[r²SCAN+U] FeP2O7 (P21): elastic modulus c11 = 119 GPa, elastic modulus c12 = 51.8 GPa, elastic modulus c13 = 35.6 GPa, elastic modulus c22 = 94.7 GPa, elastic modulus c23 = 47.1 GPa, elastic modulus c33 = 69.4 GPa